Simulation summary

B1 CdO; DFT-r2SCAN; density 8.18 g/cc; cohesion energy 3.21 eV per atom [experimental value: density 8.27 g/cm³ (halite, calculated from molar volume), cohesive energy 3.2 eV per atom (rocksalt)]